First-principles data

| formula | symmetry | system | method | remark | result |
|---|---|---|---|---|---|
| In2AsP | I-42d | As vacancy | r²SCAN+rVV10 with HSE06 band edges | further charges may be stable | transition level above valence band (+1/-1) 0.75 eV; transition level below conduction band (+1/-1) 0.16 eV |
| tetragonal Ga<sub>3</sub>AlP<sub>4</sub> | I-42m, no. 121 | native P interstitial (P<sub>i</sub>) | r²SCAN with HSE06 band edges | - | transition level above valence band (+1/0) 1.12 eV; transition level below conduction band (+1/0) 1.17 eV; transition level above valence band (0/-1) 1.30 eV; transition level below conduction band (0/-1) 0.99 eV |
| cubic Rb<sub>2</sub>PdF<sub>6</sub> | Fm-3m, no. 225 | native Rb interstitial (Rb<sub>i</sub>) | DD-RSH-CAM | further charges may be stable | transition level above valence band (+1/0) 6.27 eV; transition level below conduction band (+1/0) 2.90 eV |
| rhombohedral Cs<sub>2</sub>LiScCl<sub>6</sub> | R-3m, no. 166 | O substitutional on Cl (O<sub>Cl</sub>), Wyckoff position 18h (0.16, 0.84, 0.04) | r²SCAN+rVV10 with HSE06 band edges | - | transition level above valence band (+1/0) 1.48 eV; transition level below conduction band (+1/0) 3.93 eV; transition level above valence band (0/-1) 1.58 eV; transition level below conduction band (0/-1) 3.83 eV |
| monoclinic Y<sub>4</sub>Al<sub>2</sub>O<sub>9</sub> | P2<sub>1</sub>/c, no. 14 | native Al interstitial (Al<sub>i</sub>) | r²SCAN with HSE06 band edges | further charges may be stable | transition level above valence band (+3/+1) 4.68 eV; transition level below conduction band (+3/+1) 1.45 eV; transition level above valence band (+1/0) 5.49 eV; transition level below conduction band (+1/0) 0.64 eV; transition level above valence band (0/-3) 5.63 eV; transition level below conduction band (0/-3) 0.49 eV |
| hexagonal La2O3 | P-3m1 | Ge on La's site next to N on O's site | r2SCAN meta-GGA | - | transition level above valence band (+3/+2) 1.04 eV; transition level above valence band (+2/0) 1.29 eV |
| rutile (TiO<sub>2</sub>) | - | Pt substitutional on Ti (Pt<sub>Ti</sub>) | HSE06 hybrid DFT | - | transition level above valence band (+2/+1) 0.39 eV; transition level below conduction band (+2/+1) 3.01 eV; transition level above valence band (+1/0) 0.61 eV; transition level below conduction band (+1/0) 2.80 eV; transition level above valence band (0/-1) 2.89 eV; transition level below conduction band (0/-1) 0.51 eV |
| Ca4AsPO | I4mm | Li on Ca's site, site 4b at 0 0.5 0.17 | HSE06 hybrid DFT | - | transition level above valence band (0/-1) 0.02 eV; transition level below conduction band (0/-1) 2.01 eV |
| corundum-type Ga<sub>2</sub>O<sub>3</sub> | - | O monovacancy (V<sub>O</sub>) | HSE06 hybrid DFT | further charges may be stable | transition level above valence band (+2/0) 3.24 eV; transition level below conduction band (+2/0) 1.38 eV |
| orthorhombic Mg<sub>2</sub>ZnSeS<sub>2</sub> | Cmc2<sub>1</sub>, no. 36 | N substitutional on S (N<sub>S</sub>) | r²SCAN with HSE06 band edges | - | transition level above valence band (0/-1) 1.06 eV; transition level below conduction band (0/-1) 2.75 eV |
| orthorhombic KAuSe | Cmcm, no. 63 | Se monovacancy (V<sub>Se</sub>) | DD-RSH-CAM | further charges may be stable | transition level above valence band (+1/0) 0.32 eV; transition level below conduction band (+1/0) 3.18 eV |
| O3-NaRhO<sub>2</sub> | - | native Rh interstitial (Rh<sub>i</sub>) | HSE06 hybrid DFT | - | transition level above valence band (+2/+1) 0.33 eV; transition level below conduction band (+2/+1) 2.88 eV; transition level above valence band (+1/0) 1.88 eV; transition level below conduction band (+1/0) 1.34 eV; transition level above valence band (0/-1) 2.93 eV; transition level below conduction band (0/-1) 0.29 eV |